DFT results

formula & functional & density [g/cm³] & experimental value \\
\hline
face-centered cubic Sn & r²SCAN & 7.21 & Sn (white tin, I41/amd): density = 7.28 g/cm³ (293 K) \\